[r2SCAN meta-GGA] Zr2Rh (I4/mmm): cell volume V = 115.6 Å³, number of formula units Z = 2
[SOGGA] InAlGa₄N₄SbP (Cm): cell volume V = 358.4 Å³, number of atoms in the cell = 24